Simulation summary

I4/mmm MoSi2(110) grown on P2_1/m In6S7(001)
functional: r2SCAN+rVV10
remark: this method failed a lab check: work of separation
work of interfacial separation: 1.02 J m-2

LaYMgAl [F-43m, cubic]
functional: r²SCAN
modulus of rigidity: 33.8 GPa
tensile modulus: 82.4 GPa
Poisson's ratio ν: 0.22
calculated density: 4.28 g/cm³
bulk modulus: 49.1 GPa
Ranganathan–Ostoja-Starzewski anisotropy index: 1.8

BaPt4Sn12 [Im-3]
functional: r²SCAN
real part of the dielectric function at 633 nm: 2.0
imaginary part of the dielectric function at 633 nm: 17

RbCuTe3 [P-1]
functional: r2SCAN+rVV10
formation enthalpy: -0.43 eV atom⁻¹